Calculated properties

rhombohedral Ru₁₆Ge₇Si₉ in R3, temperature: 600, bands: hse06, doping: 19 by Boltzmann transport at a constant relaxation time (r2SCAN's bands fitted to HSE06's, with spin-orbit coupling) => Seebeck coefficient at 600 K and an electron concentration of 10¹⁹ cm⁻³ in the constant relaxation time approximation -409 uV/K, electron conductivity effective mass at 600 K and a carrier concentration of 10¹⁹ cm⁻³ 2.71 m₀, Fermi surface complexity factor at an electron concentration of 10¹⁹ cm⁻³ and 600 K 3.6, maximum n-type power factor at 600 K (τ = 10 fs) 53.6 μW/(cm K²), n-type PF_max (best axis, 600 K, τ = 10 fs) 55.2 μW/(cm K²), best-to-worst-axis S²σ ratio at 600 K, at the electron concentration that maximises the best-axis S²σ 1.0